Calculations on InGa<sub>3</sub>AsSb<sub>3</sub> (space group R3m) (-1.5% biaxial strain in the (0001) plane) with PBEsol (remark: without LO-TO splitting) yield an ω<sub>max</sub>(Γ) of 246 cm-1.

With r2SCAN, we obtain for GeSe (germanium selenide) (space group R3m) a mass per unit volume of 5.28 g/cm³, an E<sub>hull</sub> (compound itself excluded from the hull) of 68 meV/atom and a cohesive energy per atom of 3.37 eV/atom. As measured, GeSe (Pnma) has a density of 5.6 g/cm³ and a cohesive energy of 642 kJ/mol, or 3.33 eV per atom (heats of formation).

Calculations on Sr<sub>2</sub>TaNbN<sub>2</sub>O<sub>4</sub> (space group P4cc) (at 5 GPa) with PBEsol+DMFT yield a maximum dynamically screened moment of a d shell in the paramagnetic state of 0.018 Bohr magnetons and a max. instantaneous d moment of 1.458 Bohr magnetons.

Calculations on Rb<sub>3</sub>Cu<sub>2</sub>VCl<sub>9</sub> (space group P-3m1) with r²SCAN+U+rVV10 yield a computed energy gap for the semiconducting spin direction of 0.91 eV.

Calculations on tetragonal perovskite strontium hafnate (+2% biaxial strain in the (001) plane) with r2SCAN yield a lowest q = 0 optical phonon frequency ν<sub>opt</sub> (minus sign if imaginary) of -100.5 cm-1, a mean high-frequency relative permittivity of 4.067, a long-wavelength index of refraction (isotropic average) of 2.017 and a birefringence (n<sub>e</sub> − n<sub>o</sub>) of 0.028.

With r2SCAN, we obtain for Mg2ZrIr3 (space group Cmmm) a real part of the dielectric function at 633 nm of -3.5 and an imaginary part of the relative permittivity at 633 nm of 19.

Calculations on Ti<sub>2</sub>Co<sub>3</sub>Pt<sub>3</sub> (space group Pmmm) with r2SCAN yield an imaginary part of the dielectric constant due to interband transitions at 0.5 eV of 17, an imaginary part of the dielectric constant due to interband transitions at 0.75 eV of 15, an imaginary part of the dielectric constant due to interband transitions at 1 eV of 18, an imaginary part of the dielectric constant due to interband transitions at 1.25 eV of 23, an imaginary part of the dielectric constant due to interband transitions at 1.5 eV of 41 and an imaginary part of the dielectric constant due to interband transitions at 2 eV of 52.

With r²SCAN + spin-orbit coupling, we obtain for hole carriers in Mg<sub>2</sub>TiO<sub>4</sub> (magnesium orthotitanate) (space group P4<sub>1</sub>22) (remark: The holes are so heavy that they may hop rather than move in bands, which the calculation assumes) a maximum S²σ/τ at 300 K of 16 ×10¹⁰ W/(m K² s), a maximum S²σ/τ at 600 K of 20 ×10¹⁰ W/(m K² s) and a maximum S²σ/τ at 900 K of 21 ×10¹⁰ W/(m K² s).

Calculations on Zn<sub>2</sub>In<sub>2</sub>S<sub>5</sub> (space group P6<sub>3</sub>mc) (at 300 K) with r²SCAN+rVV10 yield a median v<sub>g</sub> of heat-carrying phonons along the κ<sub>max</sub> direction of 1.8 km s⁻¹ and a median lifetime of heat-carrying phonons along the direction of highest thermal conductivity of 11 ps.

With r²SCAN+rVV10+SOC, we obtain for NbRuMo4 (space group Cmmm) a mean atomic volume of 15.6 A^3/atom.

Calculations on Ca<sub>8</sub>Ir<sub>2</sub>Pt (space group Cm) with r2SCAN yield a ρλ along the worst axis of 36.2 ×10⁻¹⁶ Ω m².

Calculations on a Mn atom occupying a Zn lattice site in ZnInGaO<sub>4</sub> (indium gallium zinc oxide) (space group Cmcm) (in the growth that favours it most) with r²SCAN with HSE06 band edges yield a formation energy at the VBM for charge state +3 of -2.33 eV and a formation energy at the VBM for charge state +2 of -2.24 eV.

With PBEsol, we obtain for Sn<sub>2</sub>SiGeO<sub>8</sub> (space group I-4m2) an enthalpy of formation of -1.91 eV/atom.

With r²SCAN+rVV10, we obtain for K<sub>2</sub>UO<sub>2</sub>I<sub>4</sub> (space group C2/m) an energy separation between the two highest valence bands of 0.01 eV.

Calculations on a vanadium atom occupying an In lattice site in Ba<sub>3</sub>InSe<sub>4</sub>Br (space group I4/mcm) (in the growth that favours it most) with r²SCAN+rVV10 with HSE06 band edges yield a formation energy at the VBM for charge state +2 of -1.76 eV, a formation energy at the VBM for charge state +1 of -0.96 eV, a formation energy at the VBM for charge state 0 of 0.54 eV, a formation energy at the VBM for charge state -1 of 2.68 eV, a formation energy at the VBM for charge state -2 of 6.02 eV and a formation energy at the VBM for charge state -3 of 9.59 eV.

With r2SCAN, we obtain for Cs<sub>3</sub>RbRu<sub>2</sub>O<sub>8</sub> (space group P-3m1) (remark: has imaginary modes; without LO-TO splitting) an ω<sub>max</sub>(Γ) of 861 cm-1.

With r2SCAN, we obtain for Na<sub>2</sub>BaOsO<sub>5</sub> (space group Immm) an effective mass of holes in the a direction of 3.0 m_e, a hole effective mass along [010] of 6.0 m_e and a m<sub>h</sub>* along c of 8.7 m_e.

Calculations on Mg<sub>2</sub>NiCu<sub>5</sub> (space group P4/mmm) with r2SCAN yield an absorption cross section per unit volume of a small sphere in water from 400 to 700 nm of 26 μm²/μm³ and an absorption cross section per unit volume of a small sphere in water from 700 to 1350 nm of 3.1 μm²/μm³.

With r2SCAN, we obtain for La<sub>2</sub>O<sub>2</sub>(O<sub>2</sub>) (space group C2/m) a V<sub>zz</sub>(La) of 5.32 ×10²¹ V/m², a La quadrupolar asymmetry parameter η<sub>Q</sub> of 0.18, a La NQCC (absolute value) of 26.5 MHz and a highest nuclear quadrupole resonance frequency of lanthanum of 5.66 MHz.

With r²SCAN with HSE06 band edges, we obtain for a Li atom occupying a Cd lattice site in stannite-type copper cadmium tin sulfide a (0/−1) level relative to the valence band maximum of 0.06 eV and a (0/−1) level's depth below the conduction band minimum of 1.00 eV.

With r2SCAN, we obtain for SrCu<sub>2</sub>InS<sub>4</sub> (space group I-42m) a ρλ along the worst axis of 92.8 ×10⁻¹⁶ Ω m².

With r2SCAN, we obtain for ZrCo<sub>2</sub>Si<sub>2</sub> (space group I4/mmm) a K<sub>0</sub> of 200 GPa.

With r2SCAN, we obtain for the (101) face of Ba(NH<sub>3</sub>)(BH<sub>4</sub>)<sub>2</sub> (space group Pnma) (terminated by 2 H over half a plane of H and H) an offset of occupied surface levels above the VB edge of 0.48 eV, an E<sub>CBM</sub> − E<sub>SS</sub> (lowest unoccupied surface state) of 0.47 eV and a mean in-plane tensile surface stress of 0.0 N/m.

With r2SCAN, we obtain for SrCo<sub>2</sub>Al<sub>9</sub> (space group P6/mmm) a Co NQCC (absolute value) of 27.6 MHz and a highest nuclear quadrupole resonance frequency of cobalt of 5.92 MHz.

Calculations on TaVAl2 (space group I4/mmm) with r2SCAN yield an enthalpy of formation of -0.27 eV/atom.

With r2SCAN, we obtain for HfZrAu<sub>6</sub> (space group Pmm2) a Zr NQCC (absolute value) of 4.56 MHz and a highest nuclear quadrupole resonance frequency of zirconium of 1.37 MHz.

With r²SCAN with HSE06 band edges, we obtain for a F atom occupying an O lattice site in YMo<sub>2</sub>SbO<sub>9</sub> (space group C2/c) (site 8f at 0.08 0.01 0.9) a zero-phonon line for hole capture in charge state 0 of 2.67 eV, a relaxation energy E<sub>rel</sub> (hole capture, initial charge 0) of 0.91 eV, a ⟨ħω⟩ (h⁺ capture, initial q = 0) of 76 meV, a Huang–Rhys factor S (lower bound, hole capture, q = 0) of 11.9, a classical energy barrier for hole capture by multiphonon emission at charge 0 of 0.85 eV and an emission peak energy for radiative hole capture in charge state 0 of 1.75 eV.

With HSE06, we obtain for PrAgPb (space group P63mc) an intrinsic carrier density at 300 K of 2.4e+20 cm⁻³, an intrinsic carrier density at 600 K of 2.6e+20 cm⁻³ and an intrinsic carrier density at 900 K of 3.1e+20 cm⁻³.

Calculations on a pair made of an O atom occupying a C lattice site and a S atom occupying a C lattice site in 4H-silicon carbide (space group P6<sub>3</sub>mc) with HSE06 (remark: O_C–S_C(+4) may not be converged) yield a metastable (+4/+3) level relative to the valence band maximum of 1.08 eV and a metastable (+4/+3) level's depth below the conduction band minimum of 2.06 eV.

Calculations on Mg3Zn2O5 (space group Immm) (at 2 GPa) with PET-OMat-S (machine-learned potential) yield a κ<sub>l</sub>,avg (300 K) of 9.492 W m-1 K-1 and an average κ<sub>L</sub> at 300 K (isotopically pure) of 9.664 W m-1 K-1.

Calculations on BaNiRhSb<sub>2</sub> (space group I-4m2) with r2SCAN yield a mean atoms-in-molecules (AIM) basin volume for Ba of 26.9 Å^3, a mean atoms-in-molecules (AIM) basin volume for Ni of 16.2 Å^3, a mean atoms-in-molecules (AIM) basin volume for Rh of 21.8 Å^3 and a mean atoms-in-molecules (AIM) basin volume for Sb of 27.8 Å^3.

Calculations on Cs<sub>2</sub>IrBr<sub>4</sub>Cl<sub>2</sub> (space group I4/mmm) (at 300 K) with r²SCAN+rVV10 yield a cubic-to-harmonic force ratio in percent at classical thermal displacements of 23, a percent of heat-carrying phonon scattering due to four-phonon processes of 16 and a percentage of lattice thermal conductivity from wave-like tunnelling of 11.